Calculated properties

* CoRh3As4 [Pm, no. 6]: DFT-r2SCAN mean bond length at the Rh site for 10-fold coordination 2.683 Å, mean bond length at the Co site for 10-fold coordination 2.632 Å